Computed values

Formula	Theory	Remark	Dopant supersaturation [eV]
Be-doped diamond (C) with a dopant concentration of 10^18.82 cm⁻³, annealed at 700 °C after growth at 1100 °C and a hydrogen pressure of 10^−1 bar	r2SCAN	hydrogen from H2 or its compound with the anion, whichever gives it the lower chemical potential	3.65